Computed values

Formula, Space group, Functional, Remark, Elastic constant C12 [GPa], Elastic constant C13 [GPa], Elastic constant C33 [GPa], Elastic constant C44 [GPa], Largest spin moment on one atom [μB], Poisson's ratio (Hill average)
Co2Ag, I4/mmm, r2SCAN, doubtful: it relaxed to a cell whose proportions differ from the given one's by over 8%, 89.66, 137.5, 166.6, 85.52, 1.959, 0.342